Calculated properties

[r2SCAN + spin-orbit coupling] Ni5Pt2Sb (Fmmm): anisotropy field = 42 T, κ (magnetic hardness) = 8.13, spin-only magnetisation = 0.32 T